Computed values

| crystal | symmetry | theory | result |
|---|---|---|---|
| LiBa4Ge2ON5 | P1 | r²SCAN | cell volume V 238.7 Å³; number of atoms in the cell 13 |
| BeZn4S4Te | R3m | HISS | volume of the unit cell (hexagonal axes) 604.8 Å³; number of formula units Z 3 |
| tetragonal La2CoAlO6 | P4/mmm, #123 | PET-OMat-S (machine-learned potential) | volume of the conventional unit cell (10 atoms) 110.9 Å³ |
| Y3NbO7 | Cmcm | r²SCAN | volume of the conventional unit cell (44 atoms) 574.0 Å³ |
| Dy2CoPtO6 | P21/c | PBE+U | volume of the conventional unit cell 235.6 Å³; number of formula units Z 2 |
| tetragonal ordered Zr0.5Hf0.5N | P4/mmm, #123 | revTPSS | cell volume (4 atoms) 47.01 Å³ |
| GaVO4 | Pmc21 | PBE | unit cell volume 137.6 Å³; number of atoms in the cell 12 |
| orthorhombic MnPt2Ni3 | Pmmm, #47 | PET-OMat-S (machine-learned potential) | cell volume V 77.33 Å³; number of atoms in the cell 6 |